Computed values

compound  symmetry  system  theory  remark  net μ$_{spin}$ per cell [Bohr magnetons]  largest on-site spin moment [Bohr magnetons]
trigonal Mg$_3$Pb$_3$S$_5$Se  #156  Ga substitutional on Pb (site 3 of 3), substitution level 1/12  PBEsol  doubtful: the moment doesn't fit the electron count, so bands are partly filled on this k-mesh  0.632  0.141